{"compound": "Ag4InBi", "space_group": "F-43m", "method": "DFT-PBEsol", "unit-cell volume (24 atoms) [Å³]": 483.0, "volume per atom [Å³]": 20.12}
{"compound": "PbSnSSe", "space_group": "Amm2", "method": "PET-OMat-S (machine-learned potential)", "unit-cell volume [Å³]": 222.7, "number of atoms in the cell": 8, "volume per atom [Å³]": 27.84}
{"compound": "RbFeTe₂O₈", "space_group": "C2/m", "method": "r2SCAN+U", "unit cell volume (Z = 2) [Å³]": 403.2}
{"compound": "NbRu₅CuAl₅", "space_group": "I-4m2", "method": "r2SCAN+rVV10", "volume of the conventional unit cell [Å³]": 325.8, "number of formula units Z": 2}
{"compound": "ThB₂C", "space_group": "Pmma", "method": "DFT (r2SCAN)", "conventional cell volume [Å³]": 99.28, "number of atoms in the cell": 8}
{"compound": "PbMg2SeTe2", "space_group": "Cm", "method": "SevenNet-0 (machine-learned potential)", "unit cell volume [Å³]": 840.3, "number of formula units Z": 4}
{"compound": "Sr2CdSb2", "space_group": "Cmc21", "method": "PET-OMat-S (machine-learned potential)", "unit cell volume (20 atoms) [Å³]": 692.0, "volume per atom [Å³]": 34.60}
{"compound": "Cd3Sc2O6", "space_group": "C2/m", "method": "DFT (r2SCAN)", "volume of the conventional unit cell [Å³]": 288.4, "number of formula units Z": 2}
{"compound": "Ca₂RhNiGe₂", "space_group": "P-4m2", "method": "DFT (r2SCAN)", "volume of the conventional unit cell (6 atoms) [Å³]": 118.0, "volume per atom [Å³]": 19.67}
{"compound": "Sr₅N₂S₂", "space_group": "C2/m", "method": "DFT-PBEsol", "unit cell volume [Å³]": 438.8, "number of formula units Z": 2}
{"compound": "Co2Ir3Al4", "space_group": "Pmmm", "method": "PET-OMat-S (machine-learned potential)", "unit cell volume [Å³]": 149.8, "number of formula units Z": 1}
{"compound": "SrPd2Ge2", "space_group": "I4/mmm", "method": "DFT (LDA)", "unit cell volume (Z = 2) [Å³]": 190.6}